Calculated properties

## Pb4MnTi3O12 (I4mm)
r2SCAN results
volume of the unit cell (Z = 2): 500.4 Å³

## CrPd6Bi (P4/mmm)
r2SCAN results
cell volume (8 atoms): 127.8 Å³

## MoCrAs4 (Cm)
PET-OMat-S (machine-learned potential) results
unit cell volume (12 atoms): 196.4 Å³
volume per atom: 16.36 Å³

## YScAg2S4 (Cmm2)
PBEsol results
unit cell volume: 315.1 Å³
number of formula units Z: 2

## BiSb (Fm-3m)
PET-OMat-S (machine-learned potential) results
conventional cell volume (8 atoms): 262.5 Å³

## Ti5MoFe6 (Immm)
PBEsol results
cell volume V (Z = 2): 299.4 Å³

## KCl3 (C2/m)
r²SCAN+rVV10 results
cell volume V (8 atoms): 221.6 Å³

## SrCa7Co6Fe2O24 (Amm2)
r²SCAN+U results
volume of the unit cell (80 atoms): 856.0 Å³
volume per atom: 10.70 Å³

## Cu9Cd3GeSb3S13 (R3)
HSE06 results
volume of the conventional unit cell (hexagonal axes): 1788 Å³
number of atoms in the cell: 87

## Li2FeTeO6 (Pc)
r2SCAN results
volume of the unit cell: 203.2 Å³
number of atoms in the cell: 20

## cubic BaTiO3 (Pm-3m)
PET-MAD-S 1.6 (machine-learned potential) results
unit cell volume (Z = 1): 63.70 Å³

## Ag2CdZn3AlGaS8 (P1)
PBEsol results
cell volume: 330.6 Å³
number of atoms in the cell: 16

## BaBiO2(NO3) (Cm)
r²SCAN+rVV10 results
unit cell volume: 516.8 Å³
number of formula units Z: 4

## pyrite-type GeO2
rigid-ion Morse (force field) results
unit cell volume: 107.1 Å³
number of atoms in the cell: 12

## ScNi4In (F-43m)
PBEsol results
cell volume (Z = 4): 315.3 Å³

## V3O7F (Cmmm)
PBE+U results
conventional cell volume: 233.0 Å³
number of atoms in the cell: 22

## Y2Sc4InGaC2 (I4/mmm)
r2SCAN results
unit-cell volume: 400.1 Å³
number of formula units Z: 2

## Ti6HfAl (P-6m2)
r2SCAN results
unit cell volume (Z = 1): 141.7 Å³

## Sc2YAlN4 (P3m1)
PBEsol results
volume of the conventional unit cell (8 atoms): 109.0 Å³
volume per atom: 13.63 Å³

## Zr3CN2 (P-3m1)
PET-OMAD-S (machine-learned potential) results
volume of the unit cell: 72.64 Å³
number of atoms in the cell: 6

## Tm3Fe13B2 (P6/mmm)
PBE results
volume of the conventional unit cell (Z = 1): 237.1 Å³

## YGaN2 (P3m1)
AM05 results
unit cell volume: 58.70 Å³
number of atoms in the cell: 4

## Fe2O(AsO4) (C2/m)
r²SCAN+U results
unit cell volume: 386.9 Å³
number of formula units Z: 4

## antiperovskite Cr3NAs
r2SCAN results
remark: doubtful
unit cell volume (20 atoms): 228.5 Å³